Crystal & Symmetry & Theory & Result \\
\hline
α-Ta & - & EAM (force field) & cell volume V (2 atoms) 36.02 Å³; volume per atom 18.01 Å³ \\
RhSrO₆Br & P312, no. 149 & SevenNet-0+D3(BJ) (machine-learned potential) & cell volume V (Z = 1) 126.6 Å³; volume per atom 14.07 Å³ \\
Co₇ZrY & R3̄m, no. 166 & r²SCAN & cell volume V (hexagonal axes, Z = 6) 743.6 Å³ \\
Ge₂Pb₃ZnO₆ & P4mm, no. 99 & r²SCAN+rVV10 & cell volume V (Z = 1) 201.2 Å³; volume per atom 16.77 Å³ \\
AlInP₂ & Pmmn, no. 59 & DFT-LDA & cell volume V 144.4 Å³; number of formula units Z 2 \\
PbBe₂SiP₄ & I4̄, no. 82 & GGA-PBEsol & cell volume V 293.8 Å³; number of atoms in the cell 16 \\
Cr4MnO10 & C2/m & PBE+U & cell volume V (60 atoms) 799.2 Å³ \\
ScSnNbO6 & P42nm & r²SCAN & cell volume V (Z = 2) 215.5 Å³ \\
HfSn3O8 & P-42m & SevenNet-0 (machine-learned potential) & cell volume V 141.8 Å³; number of formula units Z 1 \\
half-Heusler IrZrAs & - & PET-OMAD-S (machine-learned potential) & cell volume V (12 atoms) 227.4 Å³ \\
ScBiTe₃ & R3m, no. 160 & r²SCAN+rVV10 & cell volume V (hexagonal axes) 484.1 Å³; number of atoms in the cell 15 \\
Mg₂Cs₃Br₇ & I4/mmm, no. 139 & r²SCAN+rVV10 & cell volume V 806.9 Å³; number of formula units Z 2; volume per atom 33.62 Å³ \\
SnFeCu₂S₄ & P4̄2m, no. 111 & r²SCAN & cell volume V 157.4 Å³; number of formula units Z 1; volume per atom 19.67 Å³ \\
CrVW2O8 & C2/m & r²SCAN+U & cell volume V 259.2 Å³; number of atoms in the cell 24 \\
Np₂AcRb₃S₆ & C2/m, no. 12 & r²SCAN+rVV10 & cell volume V (Z = 2) 718.1 Å³; volume per atom 29.92 Å³ \\
TiMnIrRu & P-43m & GGA-PBEsol & cell volume V (16 atoms) 221.2 Å³ \\
Mg₃NSb & Pm3̄m, no. 221 & rSCAN & cell volume V 81.94 Å³; number of formula units Z 1; volume per atom 16.39 Å³ \\
CuNi₂Sc₂ & C2/c, no. 15 & r²SCAN & cell volume V (20 atoms) 303.4 Å³ \\
MoF₄ & Fddd, no. 70 & r²SCAN+rVV10 & cell volume V 452.4 Å³; number of formula units Z 8 \\
NiYGe₃ & Cmmm, no. 65 & LAK & cell volume V 372.2 Å³; number of formula units Z 4 \\
Ag₂Ti & P6/mmm, no. 191 & MS1 & cell volume V (3 atoms) 50.36 Å³ \\
PdNi3Si4 & Pm & GGA-PBE & cell volume V 103.7 Å³; number of formula units Z 1; volume per atom 12.96 Å³ \\
Ga₃AlPb₂O₈ & P1, no. 1 & DFT-LDA & cell volume V (14 atoms) 200.0 Å³; volume per atom 14.29 Å³ \\
RuNiSbO₆ & P3̄1c, no. 163 & r²SCAN+U & cell volume V (Z = 2) 198.7 Å³ \\